[DFT (r2SCAN)] HfPd2Cu (space group I4/mmm, No. 139): single-crystal elastic constant C11 = 229 GPa, single-crystal elastic constant C12 = 163 GPa, single-crystal elastic constant C13 = 145 GPa, single-crystal elastic constant C33 = 266 GPa, single-crystal elastic constant C44 = 82.9 GPa, single-crystal elastic constant C66 = 113 GPa
[r2SCAN+rVV10] Pb2Cl3F (space group C2/m, No. 12): hole effective mass m_h* at 3° from [001] = 1.5 mₑ, hole effective mass along the b axis = 3.0 mₑ, m_h* (3° from a*) = 6.4 mₑ
[r2SCAN+rVV10] hexagonal Si3N4 (10-10) with a fcc Pd (100) overlayer (remark: this method failed a lab check: work of separation): ideal work of separation = 2.68 J m-2
[DFT (r2SCAN)] a-Al0.79Si0.12B0.09O1.56 (remark: a learned potential made the glass): static relative permittivity = 8.010
[r2SCAN+rVV10] K7Fe5S10 (space group C2/c, No. 15): E_form = -1.10 eV atom⁻¹
[r2SCAN+rVV10 with HSE06 band edges] orthorhombic BaBr2 (001) on tetragonal SnO2 (101), lattice match 3: band offset VBM(BaBr2) − VBM(SnO2) = 1.24 eV, band offset CBM(BaBr2) − CBM(SnO2) = 3.58 eV
[DFT (r2SCAN)] Zr4ZnP (space group P4/mcc) (remark: metallic, and in good metals electrons carry most of the heat): ratio of bulk modulus to shear modulus = 1.88, longitudinal elastic wave velocity (v_l) = 5.60 km/s, v_t = 3.12 km/s, average sound velocity = 3.48 km/s, Debye temperature θ_D = 386 K, glass limit of κ_lat = 0.92 W/(m K)
[DFT (r2SCAN)] BaAgAu4 (space group F-43m, No. 216): calculated E_g (with SOC) = 0.00 eV
[r2SCAN+U] CrGeSbO6 (space group P42nm), at 600 K: third- to second-order force ratio F_3/F_2 in percent at classical thermal displacements = 17, four-phonon scattering as a percentage of all scattering of heat-carrying phonons = 5, coherence contribution to lattice thermal conductivity in percent = 4
[hybrid DFT (HSE06)] Lu3TaO7 (space group Cmcm, No. 63): calculated band gap E_g = 4.97 eV
[hybrid DFT (HSE06)] TiZr2Pt (space group Ama2, No. 40): calculated band gap E_g = 0.00 eV
[DFT (r2SCAN)] LaPtAl2Si (space group I4mm, No. 107): electronic density of states N(E_F) with SO coupling = 0.26 per eV per atom, spin-orbit-corrected cohesive energy E_coh = 5.20 eV atom⁻¹
[r2SCAN+rVV10 with HSE06 band edges] Cd2Ge2As3P (space group C2, No. 5), Sb substitutional on Ge, in the growth that favours it most: ΔH_f (E_F = E_VBM + E_g/2) = 0.77 eV
[HSE06 with spin–orbit coupling] Hf2ZrSe6 (space group C2/m, No. 12), p-type conduction: 900 K Seebeck coefficient when doped to 1e+18 carriers per cubic centimeter = 252 uV/K, 900 K Seebeck coefficient when doped to 1e+19 carriers per cubic centimeter = 387 uV/K, 900 K Seebeck coefficient when doped to 1e+20 carriers per cubic centimeter = 216 uV/K, 900 K Seebeck coefficient when doped to 1e+21 carriers per cubic centimeter = 80 uV/K
[DFT (r2SCAN)] La2IrGa12 (space group P4/nbm, No. 125), iridium-193 Mössbauer spectra: δ(Ir) relative to metallic Ir = -0.01 mm/s
[DFT (r2SCAN)] HfMoB2 (space group Amm2, No. 38): compression modulus = 256 GPa